DFT results

DFT (r2SCAN) predicts that double perovskite OsLa₂NaO₆ has a maximum phonon wavenumber of 702 cm⁻¹, an average phonon frequency of 309 cm⁻¹, a Debye temperature θD from the average phonon frequency of 593 K, a largest phonon band gap of 40 cm⁻¹, a ZPE of 57.5 meV per atom and a heat capacity per unit mass at constant volume and 298 K of 0.344 kJ/(kg K).
DFT (r2SCAN) gives OsRuHf₄Ba₄K₂O₁₈ (P2/m, No. 10) a bulk modulus B0 of 174 GPa.
r2SCAN+rVV10 predicts that trigonal HfSe₂(0001) with a tetragonal TeO₂(110) overlayer has a work of interfacial separation of 0.21 J/m^2, a smallest cross-interface atomic separation of 3.28 Å and an interfacial dipole shift of 0.03 eV.
DFT (r2SCAN) gives Pd6ZnIn5 (Immm) a formation energy from the elements of -0.56 eV atom⁻¹.
DFT (r2SCAN) gives Pu3Au4Al2 (C2/m) a Fermi-level DOS projected onto Pu 6d orbitals (per eV per Pu atom) of 0.49, a Fermi-level DOS projected onto Pu 5f orbitals (per eV per Pu atom) of 1.35, a Fermi-level DOS projected onto Au 5d orbitals (per eV per Au atom) of 0.061 and a Fermi-level DOS projected onto Al 3p orbitals (per eV per Al atom) of 0.51.
r2SCAN+U predicts that W₄SrO₁₂ (Im-3m, No. 229) has a total spin moment (SOC included) of 0.00 μB per formula unit.
DFT (r2SCAN) predicts that Ti3Pt4Zn2 (C2/m) has a mean ε2 over 800–2500 nm (interband only, no Drude term) of 40.
r2SCAN+rVV10 predicts that half-Heusler TmNiSb(110) with a rhombohedral PrAlO₃(10-14) overlayer has a work of interfacial separation of 1.13 J/m^2, a smallest cross-interface atomic separation of 1.95 Å and an interfacial dipole shift of -0.44 eV.